* ZrHfCa<sub>2</sub>N<sub>4</sub> (No. 10): r2SCAN+SOC (remark: The undoped crystal's own electrons and holes change the coefficient by 10 μV/K or more up to 10¹⁸ per cm³ at 900 K, and the second set's often at heavier doping and lower temperature too. Those values hang on the gap, and on giving electrons and holes the same relaxation time. r2SCAN usually makes a gap too narrow. HSE06 gives these bands a gap of 1.37 eV) undoped Seebeck coefficient with scattering by density of states (600 K) -201 μV/K, undoped Seebeck coefficient with scattering by density of states (900 K) -210 μV/K